Simulation summary

holmium bismuth cadmium oxide HoBiCd<sub>2</sub>O<sub>6</sub> in R3 / HSE06 (remark: 4f levels left out) / calculated lowest direct bandgap 2.64 eV
Na2PdBr4 in P21/c / HSE06 / calculated lowest direct bandgap 2.32 eV